First-principles data

Q: What does r²SCAN + SOC give for LiYbBi (Pnma) (remark: The undoped crystal's own electrons and holes change the coefficient by 10 μV/K or more up to 10²¹ per cm³ at 300 K, up to 10²¹ at 600 K and up to 10²¹ at 900 K, and the second set's often at heavier doping and lower temperature too. Those values, of which some even have their sign reversed, hang on the overlap, and on giving electrons and holes the same relaxation time. r2SCAN can close a real gap; The holes are so heavy that they may hop rather than move in bands, which the calculation assumes)?
A: The intrinsic c-axis conductivity per unit relaxation time (σ_c/τ) at room temperature is 36 ×10¹⁸ per Ω m s, the intrinsic c-axis conductivity per unit relaxation time (σ_c/τ) at T = 600 K is 66 ×10¹⁸ per Ω m s and the intrinsic c-axis conductivity per unit relaxation time (σ_c/τ) at T = 900 K is 89 ×10¹⁸ per Ω m s.

Q: What does r²SCAN + SOC give for Ba2GeAs2 (P21/c) (remark: The undoped crystal's own electrons and holes change the coefficient by 10 μV/K or more up to 10¹⁸ per cm³ at 600 K and up to 10¹⁹ at 900 K, and the second set's often at heavier doping and lower temperature too. Those values, of which some even have their sign reversed, hang on the gap, and on giving electrons and holes the same relaxation time. r2SCAN usually makes a gap too narrow. HSE06 gives these bands a gap of 0.91 eV)?
A: The σ/τ (undoped, 600 K) is 0.011 ×10¹⁸ per Ω m s and the σ/τ (undoped, 900 K) is 0.17 ×10¹⁸ per Ω m s.

Q: What does HSE06 + SOC give for Ca2Sb2O2Se3 (C2/m)?
A: The intrinsic conductivity per relaxation time σ/τ at room temperature along the least conductive axis is 2e-06 ×10¹⁸ per Ω m s, the intrinsic conductivity per relaxation time σ/τ at 600 K along the least conductive axis is 0.0023 ×10¹⁸ per Ω m s and the intrinsic conductivity per relaxation time σ/τ at 900 K along the least conductive axis is 0.032 ×10¹⁸ per Ω m s.

Task: estimate the HSE06 + SOC result for Sb2TeSe2 (R-3m).
Answer: intrinsic a-axis conductivity normalised by the relaxation time τ at room temperature 7.8e-05 ×10¹⁸ per Ω m s, intrinsic a-axis conductivity normalised by the relaxation time τ at 900 K 0.50 ×10¹⁸ per Ω m s and intrinsic c-axis conductivity per unit relaxation time (σ_c/τ) at T = 900 K 0.20 ×10¹⁸ per Ω m s

Task: estimate the r²SCAN + SOC result for Ba3CrO6 (Cmc21) (remark: The undoped crystal's own electrons and holes change the coefficient by 10 μV/K or more up to 10¹⁸ per cm³ at 600 K and up to 10¹⁹ at 900 K, and the second set's often at heavier doping and lower temperature too. Those values hang on the gap, and on giving electrons and holes the same relaxation time. r2SCAN usually makes a gap too narrow. HSE06 gives these bands a gap of 1.86 eV).
Answer: σ/τ (undoped, 600 K) 0.0020 ×10¹⁸ per Ω m s and σ/τ (undoped, 900 K) 0.050 ×10¹⁸ per Ω m s

Task: estimate the r²SCAN + SOC result for Y2Cu2O2TeSe (P4mm).
Answer: σ/τ (undoped, 900 K) 0.00086 ×10¹⁸ per Ω m s

Q: What does r²SCAN + SOC give for K2CuVSe4 (Fddd) (remark: The undoped crystal's own electrons and holes change the coefficient by 10 μV/K or more up to 10¹⁸ per cm³ at 900 K, and the second set's often at heavier doping and lower temperature too. Those values hang on the gap, and on giving electrons and holes the same relaxation time. r2SCAN usually makes a gap too narrow)?
A: The σ/τ (undoped, 600 K) is 0.00017 ×10¹⁸ per Ω m s and the σ/τ (undoped, 900 K) is 0.011 ×10¹⁸ per Ω m s.

Task: estimate the r²SCAN + SOC result for AuSn2As3 (Cc) (remark: The undoped crystal's own electrons and holes change the coefficient by 10 μV/K or more up to 10²⁰ per cm³ at 300 K, up to 10²⁰ at 600 K and up to 10²¹ at 900 K, and the second set's often at heavier doping and lower temperature too. Those values, of which some even have their sign reversed, hang on the overlap, and on giving electrons and holes the same relaxation time. r2SCAN can close a real gap. HSE06 gives these bands no gap).
Answer: σ/τ (undoped, 300 K) 33 ×10¹⁸ per Ω m s, σ/τ (undoped, 600 K) 37 ×10¹⁸ per Ω m s and σ/τ (undoped, 900 K) 44 ×10¹⁸ per Ω m s

Task: estimate the r²SCAN + SOC result for Ag2BeSnSe4 (I-42m) (remark: The undoped crystal's own electrons and holes change the coefficient by 10 μV/K or more up to 10¹⁸ per cm³ at 300 K, up to 10¹⁹ at 600 K and up to 10²⁰ at 900 K, and the second set's often at heavier doping and lower temperature too. Those values, of which some even have their sign reversed, hang on the gap, and on giving electrons and holes the same relaxation time. r2SCAN usually makes a gap too narrow. HSE06 gives these bands a gap of 0.64 eV).
Answer: σ/τ (undoped, 300 K) 0.068 ×10¹⁸ per Ω m s, σ/τ (undoped, 600 K) 0.77 ×10¹⁸ per Ω m s and σ/τ (undoped, 900 K) 2.3 ×10¹⁸ per Ω m s

Q: What does r²SCAN + SOC give for PbS3 (P21/m) (remark: The undoped crystal's own electrons and holes change the coefficient by 10 μV/K or more up to 10¹⁸ per cm³ at 600 K and up to 10¹⁹ at 900 K, and the second set's often at heavier doping and lower temperature too. Those values hang on the gap, and on giving electrons and holes the same relaxation time. r2SCAN usually makes a gap too narrow. HSE06 gives these bands a gap of 0.60 eV)?
A: The intrinsic conductivity per relaxation time σ/τ at room temperature along the least conductive axis is 0.00029 ×10¹⁸ per Ω m s, the intrinsic conductivity per relaxation time σ/τ at 600 K along the least conductive axis is 0.025 ×10¹⁸ per Ω m s and the intrinsic conductivity per relaxation time σ/τ at 900 K along the least conductive axis is 0.14 ×10¹⁸ per Ω m s.

Task: estimate the HSE06 + SOC result for NaCd4P3 (R-3m).
Answer: intrinsic a-axis conductivity normalised by the relaxation time τ at 600 K 0.0076 ×10¹⁸ per Ω m s, intrinsic a-axis conductivity normalised by the relaxation time τ at 900 K 0.12 ×10¹⁸ per Ω m s, intrinsic c-axis conductivity per unit relaxation time (σ_c/τ) at T = 600 K 0.0023 ×10¹⁸ per Ω m s and intrinsic c-axis conductivity per unit relaxation time (σ_c/τ) at T = 900 K 0.031 ×10¹⁸ per Ω m s

Q: What does r²SCAN + SOC give for Cu2MoTe4 (I-42m) (remark: The undoped crystal's own electrons and holes change the coefficient by 10 μV/K or more up to 10¹⁹ per cm³ at 600 K and up to 10²⁰ at 900 K, and the second set's often at heavier doping and lower temperature too. Those values hang on the gap, and on giving electrons and holes the same relaxation time. r2SCAN usually makes a gap too narrow. HSE06 gives these bands a gap of 0.71 eV)?
A: The intrinsic a-axis conductivity normalised by the relaxation time τ at room temperature is 0.00083 ×10¹⁸ per Ω m s, the intrinsic a-axis conductivity normalised by the relaxation time τ at 600 K is 0.17 ×10¹⁸ per Ω m s, the intrinsic a-axis conductivity normalised by the relaxation time τ at 900 K is 1.2 ×10¹⁸ per Ω m s, the intrinsic c-axis conductivity per unit relaxation time (σ_c/τ) at room temperature is 0.00046 ×10¹⁸ per Ω m s, the intrinsic c-axis conductivity per unit relaxation time (σ_c/τ) at T = 600 K is 0.060 ×10¹⁸ per Ω m s and the intrinsic c-axis conductivity per unit relaxation time (σ_c/τ) at T = 900 K is 0.42 ×10¹⁸ per Ω m s.

Task: estimate the r²SCAN + SOC result for Sn3GeO5 (P21).
Answer: σ/τ (undoped, 900 K) 6e-05 ×10¹⁸ per Ω m s

Q: What does r²SCAN + SOC give for Cu2ZnSnSeS3 (P1) (remark: The undoped crystal's own electrons and holes change the coefficient by 10 μV/K or more up to 10¹⁹ per cm³ at 600 K and up to 10¹⁹ at 900 K, and the second set's often at heavier doping and lower temperature too. Those values, of which some even have their sign reversed, hang on the gap, and on giving electrons and holes the same relaxation time. r2SCAN usually makes a gap too narrow. HSE06 gives these bands a gap of 1.16 eV)?
A: The intrinsic conductivity per relaxation time σ/τ at room temperature along the least conductive axis is 0.00083 ×10¹⁸ per Ω m s, the intrinsic conductivity per relaxation time σ/τ at 600 K along the least conductive axis is 0.10 ×10¹⁸ per Ω m s and the intrinsic conductivity per relaxation time σ/τ at 900 K along the least conductive axis is 0.60 ×10¹⁸ per Ω m s.

Task: estimate the r²SCAN + SOC result for InSbTe2 (R3m) (remark: The undoped crystal's own electrons and holes change the coefficient by 10 μV/K or more up to 10²⁰ per cm³ at 300 K, up to 10²⁰ at 600 K and up to 10²⁰ at 900 K, and the second set's often at heavier doping and lower temperature too. Those values hang on the overlap, and on giving electrons and holes the same relaxation time. r2SCAN can close a real gap. HSE06 gives these bands no gap).
Answer: σ/τ (undoped, 300 K) 14 ×10¹⁸ per Ω m s, σ/τ (undoped, 600 K) 21 ×10¹⁸ per Ω m s and σ/τ (undoped, 900 K) 30 ×10¹⁸ per Ω m s

Q: What does HSE06 + SOC give for La2GeI2 (R-3m)?
A: The σ/τ (undoped, 300 K) is 4e-05 ×10¹⁸ per Ω m s, the σ/τ (undoped, 600 K) is 0.045 ×10¹⁸ per Ω m s and the σ/τ (undoped, 900 K) is 0.60 ×10¹⁸ per Ω m s.